Holes in ZnAl2TeSe3 [P1] was studied in r²SCAN+SOC, where its Seebeck coefficient at 300 K (doping 1e+18 per cm³) equals 567 μV/K, its Seebeck coefficient at 300 K (doping 1e+19 per cm³) equals 374 μV/K, its Seebeck coefficient at 300 K (doping 1e+20 per cm³) equals 206 μV/K and its Seebeck coefficient at 300 K (doping 1e+21 per cm³) equals 68 μV/K.

Within r²SCAN+SOC, electron carriers in α-PtNa2O3 [C2/c] is found to have a Seebeck coefficient at 300 K (doping 1e+18 per cm³) of -631 μV/K, a Seebeck coefficient at 300 K (doping 1e+19 per cm³) of -434 μV/K, a Seebeck coefficient at 300 K (doping 1e+20 per cm³) of -241 μV/K and a Seebeck coefficient at 300 K (doping 1e+21 per cm³) of -83 μV/K.

Valence-band holes in InBa3B9O18 [P63/m] was studied in HSE06+SOC, where its Seebeck coefficient at 300 K (doping 1e+18 per cm³) equals 701 μV/K, its Seebeck coefficient at 300 K (doping 1e+19 per cm³) equals 502 μV/K, its Seebeck coefficient at 300 K (doping 1e+20 per cm³) equals 304 μV/K and its Seebeck coefficient at 300 K (doping 1e+21 per cm³) equals 109 μV/K.

Electron carriers in scheelite-type rubidium perrhenate was studied in r²SCAN+SOC, where its Seebeck coefficient at 300 K (doping 1e+18 per cm³) equals -637 μV/K, its Seebeck coefficient at 300 K (doping 1e+19 per cm³) equals -439 μV/K, its Seebeck coefficient at 300 K (doping 1e+20 per cm³) equals -247 μV/K and its Seebeck coefficient at 300 K (doping 1e+21 per cm³) equals -95 μV/K.

Within r²SCAN+SOC, electrons in Ag2ZnSnTeS3 [Cm] (remark: The undoped crystal's own electrons and holes change the coefficient by 10 μV/K or more up to 10¹⁸ per cm³ at 600 K and up to 10¹⁹ at 900 K, and the second set's often at heavier doping and lower temperature too. Those values hang on the gap, and on giving electrons and holes the same relaxation time. r2SCAN usually makes a gap too narrow. HSE06 gives these bands a gap of 0.89 eV) is found to have a Seebeck coefficient at 300 K (doping 1e+18 per cm³) of -240 μV/K, a Seebeck coefficient at 300 K (doping 1e+19 per cm³) of -88 μV/K and a Seebeck coefficient at 300 K (doping 1e+20 per cm³) of -34 μV/K.

Electron carriers in Bi2SeS2 [R-3m] was studied in r²SCAN+SOC (remark: The undoped crystal's own electrons and holes change the coefficient by 10 μV/K or more up to 10¹⁸ per cm³ at 600 K and up to 10¹⁹ at 900 K, and the second set's often at heavier doping and lower temperature too. Those values hang on the gap, and on giving electrons and holes the same relaxation time. r2SCAN usually makes a gap too narrow. HSE06 gives these bands a gap of 0.62 eV), where its Seebeck coefficient at 300 K (doping 1e+18 per cm³) equals -326 μV/K, its Seebeck coefficient at 300 K (doping 1e+19 per cm³) equals -151 μV/K and its Seebeck coefficient at 300 K (doping 1e+20 per cm³) equals -51 μV/K.

Valence-band holes in lithium hexafluorosilicate [P321] was studied in r²SCAN+SOC (remark: The holes are so heavy that they may hop rather than move in bands, which the calculation assumes), where its Seebeck coefficient at 300 K (doping 1e+18 per cm³) equals 847 μV/K, its Seebeck coefficient at 300 K (doping 1e+19 per cm³) equals 649 μV/K, its Seebeck coefficient at 300 K (doping 1e+20 per cm³) equals 450 μV/K and its Seebeck coefficient at 300 K (doping 1e+21 per cm³) equals 253 μV/K.

Valence-band holes in potassium yttrium tungstate [C2/c] was studied in r²SCAN+SOC (remark: The holes are so heavy that they may hop rather than move in bands, which the calculation assumes), where its Seebeck coefficient at 300 K (doping 1e+18 per cm³) equals 748 μV/K, its Seebeck coefficient at 300 K (doping 1e+19 per cm³) equals 550 μV/K, its Seebeck coefficient at 300 K (doping 1e+20 per cm³) equals 351 μV/K and its Seebeck coefficient at 300 K (doping 1e+21 per cm³) equals 154 μV/K.

Valence-band holes in tetragonal double perovskite barium yttrium tantalate was studied in r²SCAN+SOC, where its Seebeck coefficient at 300 K (doping 1e+18 per cm³) equals 774 μV/K, its Seebeck coefficient at 300 K (doping 1e+19 per cm³) equals 576 μV/K, its Seebeck coefficient at 300 K (doping 1e+20 per cm³) equals 377 μV/K and its Seebeck coefficient at 300 K (doping 1e+21 per cm³) equals 183 μV/K.

Within HSE06+SOC, holes in C4H14CaN2O7 [P-1] is found to have a Seebeck coefficient at 300 K (doping 1e+18 per cm³) of 687 μV/K, a Seebeck coefficient at 300 K (doping 1e+19 per cm³) of 488 μV/K, a Seebeck coefficient at 300 K (doping 1e+20 per cm³) of 292 μV/K and a Seebeck coefficient at 300 K (doping 1e+21 per cm³) of 103 μV/K.

Electron carriers in hexagonal tungsten trioxide [P63/mcm] was studied in r²SCAN+SOC, where its Seebeck coefficient at 300 K (doping 1e+18 per cm³) equals -393 μV/K, its Seebeck coefficient at 300 K (doping 1e+19 per cm³) equals -207 μV/K, its Seebeck coefficient at 300 K (doping 1e+20 per cm³) equals -94 μV/K and its Seebeck coefficient at 300 K (doping 1e+21 per cm³) equals -32 μV/K.

Electrons in Li2Sb [P-62c] was studied in r²SCAN+SOC (remark: The undoped crystal's own electrons and holes change the coefficient by 10 μV/K or more up to 10²¹ per cm³ at 300 K, up to 10²⁰ at 600 K and up to 10²⁰ at 900 K, and the second set's often at heavier doping and lower temperature too. Those values, of which some even have their sign reversed, hang on the overlap, and on giving electrons and holes the same relaxation time. r2SCAN can close a real gap. HSE06 gives these bands no gap), where its Seebeck coefficient at 300 K (doping 1e+18 per cm³) equals 9 μV/K, its Seebeck coefficient at 300 K (doping 1e+19 per cm³) equals 9 μV/K, its Seebeck coefficient at 300 K (doping 1e+20 per cm³) equals 6 μV/K and its Seebeck coefficient at 300 K (doping 1e+21 per cm³) equals -15 μV/K.

Within HSE06+SOC, electrons in Bi2Te2S [P21/m] is found to have a Seebeck coefficient at 300 K (doping 1e+18 per cm³) of -297 μV/K, a Seebeck coefficient at 300 K (doping 1e+19 per cm³) of -175 μV/K, a Seebeck coefficient at 300 K (doping 1e+20 per cm³) of -102 μV/K and a Seebeck coefficient at 300 K (doping 1e+21 per cm³) of -23 μV/K.

Within HSE06+SOC, valence-band holes in zinc silicate [I-42m] is found to have a Seebeck coefficient at 300 K (doping 1e+18 per cm³) of 635 μV/K, a Seebeck coefficient at 300 K (doping 1e+19 per cm³) of 437 μV/K, a Seebeck coefficient at 300 K (doping 1e+20 per cm³) of 244 μV/K and a Seebeck coefficient at 300 K (doping 1e+21 per cm³) of 90 μV/K.

Within DFT-HSE06, holes in TmP5 [P21/m] is found to have a Seebeck coefficient at 300 K (doping 1e+18 per cm³) of 440 μV/K, a Seebeck coefficient at 300 K (doping 1e+19 per cm³) of 248 μV/K, a Seebeck coefficient at 300 K (doping 1e+20 per cm³) of 93 μV/K and a Seebeck coefficient at 300 K (doping 1e+21 per cm³) of 50 μV/K.

Within r²SCAN+SOC, electron carriers in magnesium heptaboride [Imma] is found to have a Seebeck coefficient at 300 K (doping 1e+18 per cm³) of -588 μV/K, a Seebeck coefficient at 300 K (doping 1e+19 per cm³) of -390 μV/K, a Seebeck coefficient at 300 K (doping 1e+20 per cm³) of -196 μV/K and a Seebeck coefficient at 300 K (doping 1e+21 per cm³) of -39 μV/K.